First-principles data

formula	symmetry	functional	reflectance (450 nm) [%]	reflectance (550 nm) [%]	reflectance (633 nm) [%]	reflectance (650 nm) [%]
Sc3ZnAl3Si2	P-62m	DFT-r2SCAN	52	59	52	53